First-principles data

## orthorhombic Li₃N₄NbSr₂ (space group Pnnm, orthorhombic)
r2SCAN with spin–orbit coupling results
spin splitting ΔE_VB: 0.00 meV
valence-band spin-splitting coefficient α: 0.00 eV Å
conduction-band spin splitting Δ_c: 0.00 meV
conduction-band spin-splitting coefficient α: 0.00 eV Å